Simulation summary

LiCl in F-43m, Pb substituting for Li, 1 in 27
functional: AM05
cell spin magnetic moment: 0.998 Bohr magnetons
largest local spin magnetic moment μ_spin: 0.461 Bohr magnetons

CuBS2 in I-42d, molybdenum-on-copper substitution, 1 in 10
functional: DFT-r2SCAN
cell spin magnetic moment: 1 Bohr magnetons
largest local spin magnetic moment μ_spin: 0.437 Bohr magnetons

aluminum tetraoxycarbide in Cmc21, chromium-on-aluminum substitution (site 2 of 3), 1 in 24
functional: WC
cell spin magnetic moment: 3 Bohr magnetons
largest local spin magnetic moment μ_spin: 2.682 Bohr magnetons

Ba2ZnNAs in P21/m, neutral nitrogen self-interstitial, 30-atom cell
functional: r2SCAN+D4
cell spin magnetic moment: 1 Bohr magnetons
largest local spin magnetic moment μ_spin: 0.217 Bohr magnetons

Ag2ZnSiTe4 in I-42m, antimony-on-silicon substitution, 1 in 5
functional: DFT-r2SCAN
remark: doubtful
cell spin magnetic moment: 0.253 Bohr magnetons
largest local spin magnetic moment μ_spin: 0.031 Bohr magnetons

Ca2AgO6I in R3, palladium-on-silver substitution, 1 in 4
functional: DFT-r2SCAN
cell spin magnetic moment: 0.999 Bohr magnetons
largest local spin magnetic moment μ_spin: 0.773 Bohr magnetons

ferric arsenate in P-1, cobalt-on-iron substitution, 1 in 10
functional: r2SCAN+rVV10
cell spin magnetic moment: 1 Bohr magnetons
largest local spin magnetic moment μ_spin: 3.946 Bohr magnetons

ThNAt in P4/nmm, neutral interstitial hydrogen atom, 24-atom cell
functional: TASK
cell spin magnetic moment: 1 Bohr magnetons
largest local spin magnetic moment μ_spin: 0.279 Bohr magnetons

Si2CN4 in Aea2, manganese-on-silicon substitution, 25% Mn
functional: DFT (LDA)
cell spin magnetic moment: 3 Bohr magnetons
largest local spin magnetic moment μ_spin: 2.564 Bohr magnetons

Mg3CdZn3O7 in R3m, neutral zinc monovacancy (site 3 of 3), 42-atom cell
functional: DFT-r2SCAN
cell spin magnetic moment: 2 Bohr magnetons
largest local spin magnetic moment μ_spin: 0.368 Bohr magnetons

MnCu2TeO6 in R3, neutral antisite manganese on the copper sublattice (6-fold site), 40-atom cell
functional: DFT-r2SCAN
cell spin magnetic moment: 16 Bohr magnetons
largest local spin magnetic moment μ_spin: 3.004 Bohr magnetons

MoIn2SbO8 in Cmmm, neutral oxygen monovacancy (next to 1 Mo), 24-atom cell
functional: DFT (LDA)
remark: not the ground state
cell spin magnetic moment: 0.000 Bohr magnetons
largest local spin magnetic moment μ_spin: 0.000 Bohr magnetons